Computed values

Sr₂YGa₂S₆F (P-42₁m)
functional: r²SCAN+rVV10
unit cell volume: 601.0 Å³
number of atoms in the cell: 24
volume per atom: 25.04 Å³

HfMoVC₂ (R3m)
functional: SevenNet-0 (machine-learned potential)
unit-cell volume (hexagonal axes, 15 atoms): 184.9 Å³

PdCu₂Zn₂ (R-3m)
functional: PET-OMat-S (machine-learned potential)
cell volume (hexagonal axes): 201.7 Å³
number of atoms in the cell: 15

Fe₂Co₅Ni₂Si (P4/mmm)
functional: DFT (PBEsol)
cell volume V: 100.5 Å³
number of formula units Z: 1

HfO₂ (Pa-3)
functional: DFT (PBEsol)
remark: doubtful
unit-cell volume (Z = 4): 134.7 Å³

M'-YTaO4 (P2/c)
functional: PET-OMat-S+D3(BJ) (machine-learned potential)
cell volume V: 147.9 Å³
number of formula units Z: 2

U₂Ni₂In (P4/mbm)
functional: DFT (r2SCAN)
volume of the unit cell (10 atoms): 197.0 Å³

Hf3Zr3VBi2 (P-62m)
functional: DFT (r2SCAN)
cell volume V: 201.5 Å³
number of formula units Z: 1
volume per atom: 22.39 Å³

In15BSb16 (Cm)
functional: r²SCAN+rVV10
cell volume (Z = 2): 2138 Å³

K₂LaPuO₄ (P2/m)
functional: DFT (r2SCAN)
volume of the unit cell (8 atoms): 143.7 Å³
volume per atom: 17.96 Å³

RuNiGe2 (P21)
functional: DFT (PBE)
unit cell volume: 110.3 Å³
number of atoms in the cell: 8

TiMo₂ (Fd-3m)
functional: hybrid DFT (HSE06)
volume of the conventional unit cell (Z = 8): 396.6 Å³

Hf₃InN (Cmcm)
functional: PET-OMAD-S (machine-learned potential)
conventional cell volume (Z = 4): 347.1 Å³

Na2SnWO6 (R-3)
functional: DFT (r2SCAN)
unit cell volume (hexagonal axes, Z = 3): 351.1 Å³
volume per atom: 11.70 Å³

Cs₃Mo₅S₁₀Cl₃ (P2₁)
functional: DFT (r2SCAN)
volume of the conventional unit cell (Z = 2): 1183 Å³

FrSb₂Te₄ (P-1)
functional: r²SCAN+rVV10
unit cell volume: 526.5 Å³
number of formula units Z: 2

Hf₄O₃N₂ (C2/m)
functional: MACE-MPA-0 (machine-learned potential)
volume of the unit cell: 227.1 Å³
number of formula units Z: 2

BAlPSb (I2₁2₁2₁)
functional: DFT (PBEsol)
volume of the unit cell: 603.8 Å³
number of atoms in the cell: 32
volume per atom: 18.87 Å³

HgAl₂Se₂ (C2/m)
functional: PET-MAD-S 1.6 (machine-learned potential)
unit cell volume: 280.5 Å³
number of formula units Z: 2

Mg7SnO8 (R-3m)
functional: DFT (PBEsol)
unit-cell volume (hexagonal axes): 482.3 Å³
number of formula units Z: 3
volume per atom: 10.05 Å³

Fe₃Co₂Ni (P4/mmm)
functional: MACE-MPA-0 (machine-learned potential)
unit cell volume: 70.25 Å³
number of atoms in the cell: 6

orthorhombic PbCl₂
functional: AM05
cell volume: 317.8 Å³
number of atoms in the cell: 12

MgZn₃Cd₆S₂Te₈ (P1)
functional: PET-MAD-S 1.6 (machine-learned potential)
unit-cell volume: 613.3 Å³
number of formula units Z: 1
volume per atom: 30.66 Å³

TlNbOBr₄ (C2)
functional: r²SCAN+rVV10
cell volume V: 378.3 Å³
number of formula units Z: 2
volume per atom: 27.02 Å³